{"compound": "Sr2Ni4Si3", "space_group": "I-4m2", "method": "r2SCAN", "remark": "another spin order may be lower", "magnetic moment per formula unit [μB]": 1.08}
{"compound": "AgSb4Se7", "space_group": "P-3m1", "method": "r2SCAN+rVV10", "total magnetic moment [μB/formula unit]": 0.00}
{"compound": "Ca2CeWO6", "space_group": "R-3", "method": "r2SCAN+U", "net magnetic moment [μB per formula unit]": 2.0}
{"compound": "AuTa3O8", "space_group": "P-1", "method": "r2SCAN", "magnetic moment per formula unit [μB]": 0.00}
{"compound": "NaAgAl2F8", "space_group": "P2_1/m", "method": "r2SCAN", "magnetic moment [μB per formula unit]": 0.00}
{"compound": "Sc3Ti5N8", "space_group": "R-3m", "method": "r2SCAN", "total magnetic moment [μB/formula unit]": 0.00}
{"compound": "AgZnGaS3", "space_group": "I-42d", "method": "HSE06", "magnetic moment per formula unit [μB]": 0.00}
{"compound": "HfGeBr6", "space_group": "R-3", "method": "HSE06+D3", "total spin moment [μB per formula unit]": 0.00}
{"compound": "TlTb5Te4", "space_group": "I4/m", "method": "r2SCAN", "remark": "4f moments left out", "magnetic moment [μB/formula unit]": 0.00}
{"compound": "MnSi2P4", "space_group": "Cm", "method": "PBEsol", "total magnetic moment per formula unit [μB]": 0.89}
{"compound": "Zr3NbC4", "space_group": "C2/m", "method": "r2SCAN", "net magnetisation [μB per formula unit]": 0.00}
{"compound": "LuMn2Si2", "space_group": "I4/mmm", "method": "SCAN", "remark": "other calculations of this phase find no net moment", "magnetic moment [μB/formula unit]": 4.42}